Computed values

[DFT (LDA)] Cr1 Mo1 in Fd-3m, no. 227 (remark: doubtful: it includes the strain energy of another functional's geometry): E_form = 0.10 eV/atom